First-principles data

Crystal & Space group & Theory & Calculated band-gap energy [eV] \\
\hline
FePdSe4 & P-1, #2 & hybrid DFT (HSE06) & 0.00 \\